Simulation summary

Q: What does r2SCAN meta-GGA give for the (001) face of WMg$_{3}$N$_{3}$ (space group Cmcm) (4.4 Å thick film)?
A: The average distance from each atom to its closest neighbor is 2.004 Å, the vertical distance between the film's topmost and bottommost nuclei is 2.500 Å and the minimum interatomic distance is 1.930 Å.

Q: What does r2SCAN meta-GGA give for Cr$_{3}$Mo$_{2}$C$_{2}$ (space group C2/m) (+2.4% strain along [100], no Poisson relaxation)?
A: The average distance from each atom to its closest neighbor is 2.102 Å, the shortest center-to-vertex distance in the Cr coordination polyhedron is 2.020 Å and the maximum distance from Cr to its first-shell neighbors is 2.102 Å.

Task: estimate the r2SCAN meta-GGA result for SnAg$_{2}$MgSe$_{4}$ (space group P$\bar{4}$2m) (+3% strain along [001], no Poisson relaxation).
Answer: average distance from each atom to its closest neighbor 2.610 Å, shortest center-to-vertex distance in the Ag coordination polyhedron 2.684 Å and maximum distance from Ag to its first-shell neighbors 2.684 Å

Task: estimate the r²SCAN+rVV10 result for GeSe (space group Cmc21) (on the lattice of SiSe).
Answer: average distance from each atom to its closest neighbor 2.362 Å and average Ge-site bond length (4 nearest neighbors) 2.402 Å

Q: What does DFT (PBEsol) give for Sn$_{2}$CuSb (space group R$\bar{3}$m) (using the AuSn$_{2}$Sb cell parameters)?
A: The average distance from each atom to its closest neighbor is 2.849 Å and the average Cu-site bond length (6 nearest neighbors) is 2.757 Å.

Q: What does r2SCAN meta-GGA give for the (110) face of AuRu$_{2}$Ti$_{3}$ (space group P4/mmm) (8.6 Å thick film)?
A: The average distance from each atom to its closest neighbor is 2.591 Å, the vertical distance between the film's topmost and bottommost nuclei is 6.644 Å and the minimum interatomic distance is 2.466 Å.

Task: estimate the r²SCAN+D3(BJ) result for a sheet of VP2S6 (space group R3) (2 layers).
Answer: average distance from each atom to its closest neighbor 2.072 Å, out-of-plane distance between the outermost atoms 9.422 Å and mean layer spacing 6.281 Å

Task: estimate the r2SCAN meta-GGA result for the (100) surface of Co3Ni2O8 (space group C2/m) (8.9 Å film).
Answer: average distance from each atom to its closest neighbor 1.828 Å, vertical distance between the film's topmost and bottommost nuclei 7.553 Å and minimum interatomic distance 1.796 Å

Task: estimate the DFT (PBEsol) result for Pb$_{4}$As$_{2}$O (space group I4mm) (using the Ba$_{4}$As$_{2}$O cell parameters).
Answer: average distance from each atom to its closest neighbor 2.613 Å and average distance from the Pb site to the atoms in its nearest-neighbour shell 2.557 Å

Task: estimate the HSE06 hybrid DFT result for Pb4Mg2Se5Te (space group P-3m1) (+2.4% biaxial strain in the (11-20) plane, other dimensions held).
Answer: average distance from each atom to its closest neighbor 3.000 Å, shortest center-to-vertex distance in the Se coordination polyhedron 2.838 Å and maximum distance from Se to its first-shell neighbors 3.153 Å

Q: What does r2SCAN meta-GGA give for the (110) face of AuRu$_{2}$Y$_{3}$ (space group P4/mmm) (9.6 Å thick film)?
A: The average distance from each atom to its closest neighbor is 2.863 Å, the vertical distance between the film's topmost and bottommost nuclei is 7.428 Å and the minimum interatomic distance is 2.725 Å.

Task: estimate the DFT (PBEsol) result for a slab cut parallel to the (100) plane of AuPdSrAs$_{2}$ (film thickness ~9 Å, plane indexed on the ordered lattice, Cu replacing the outermost Au atoms).
Answer: average distance from each atom to its closest neighbor 2.605 Å, out-of-plane distance between the outermost atoms 6.814 Å and d$_{NN}$ between a substituted site and the rest of the film 2.415 Å

Task: estimate the r2SCAN meta-GGA result for AuRuSc$_{2}$ (space group Fm$\bar{3}$m) (using the Sc$_{2}$RuPd cell parameters).
Answer: average distance from each atom to its closest neighbor 2.804 Å and average Au-site bond length (8 nearest neighbors) 2.804 Å

Task: estimate the r²SCAN+D3(BJ) result for V$_{3}$ZrS$_{5}$Te$_{3}$ (space group P3m1) (using the ZrMo$_{3}$S$_{5}$Te$_{3}$ cell parameters).
Answer: average distance from each atom to its closest neighbor 2.499 Å and average V-site bond length (6 nearest neighbors) 2.485 Å

Task: estimate the r²SCAN+rVV10 result for Hf$_{2}$VS$_{2}$Se$_{4}$ (space group C2) (using the SnHf$_{2}$S$_{2}$Se$_{4}$ cell parameters).
Answer: average distance from each atom to its closest neighbor 2.538 Å and average V-site bond length (6 nearest neighbors) 2.546 Å

Task: estimate the r2SCAN meta-GGA result for Cu$_{2}$TlCsBr$_{3}$Cl (space group P1) ((001)-plane biaxial strain: +2.4%, cell clamped out of plane).
Answer: average distance from each atom to its closest neighbor 2.486 Å, shortest center-to-vertex distance in the Cl coordination polyhedron 2.126 Å and maximum distance from Cl to its first-shell neighbors 2.126 Å